{"compound": "Cl5HSi2", "space_group": "P21/c, #14", "method": "r2SCAN+D3(BJ)", "remark": "doubtful", "electron band mass [m₀]": 2.24}
{"compound": "ordered Sn1.5Si1.5N4", "space_group": "Imm2, #44", "method": "r²SCAN", "electron band mass [m₀]": 0.26}
{"compound": "K2Zn3F8", "space_group": "C2/m", "method": "r²SCAN", "electron band mass [m₀]": 0.57}
{"compound": "B8 magnesium telluride", "system": "biaxial ε_∥ = +4.5%, (0001) plane", "method": "TPSS", "electron band mass [m₀]": 0.28}
{"compound": "AlLaO6Te", "space_group": "P-31c, #163", "method": "r²SCAN", "electron band mass [m₀]": 0.76}
{"compound": "CN2Nd2S2", "space_group": "C2/m, #12", "method": "r²SCAN", "electron band mass [m₀]": 1.10}
{"compound": "F2Lu2OSe", "space_group": "R-3m, #166", "method": "GGA-PBEsol", "electron band mass [m₀]": 1.14}
{"compound": "NpSc3Se8Tl4", "space_group": "R-3m, #166", "method": "r2SCAN+rVV10", "electron band mass [m₀]": 0.98}
{"compound": "C16H12N2", "space_group": "P21/c, #14", "method": "r2SCAN+rVV10", "electron band mass [m₀]": 4.30}
{"compound": "AsO6SrV", "space_group": "P-31c, #163", "method": "r²SCAN", "electron band mass [m₀]": 1.40}
{"compound": "Ba5PSb3", "space_group": "Cmc21, #36", "method": "r2SCAN+rVV10", "remark": "doubtful", "electron band mass [m₀]": 1.02}
{"compound": "C10H5ClO3", "space_group": "P-1", "system": "at 4 GPa", "method": "r2SCAN+D3(BJ)-ATM", "electron band mass [m₀]": 2.92}